Simulation summary

AlPtSi (space group F$\bar{4}$3m, no. 216) / HSE / second-order elastic constant C$_{44}$ 57.43 GPa / ν$_H$ 0.382 / v$_L$ (polycrystal) 5.092 km s⁻¹ / S-wave velocity of the polycrystalline material 2.224 km s⁻¹ / Debye characteristic temperature from elastic data 295.5 K